DFT results

crystal & symmetry & theory & result \\
\hline
Ca3PN & Pm-3m & r2SCAN meta-GGA & Fröhlich polaron constant α of conduction electrons 1.28; polaron binding energy E_pol (electron) 53 meV; effective mass of the electron polaron 0.48 m_e; hole Fröhlich parameter αh 1.26; binding energy E_pol of a hole polaron 52 meV; effective mass of the hole polaron 0.52 m_e \\
InSb(P2O7)2 & Pna21 & r2SCAN meta-GGA & Fröhlich polaron constant α of conduction electrons 2.99; polaron binding energy E_pol (electron) 221 meV; effective mass of the electron polaron 1.9 m_e; mean LO phonon frequency ωLO 71 meV \\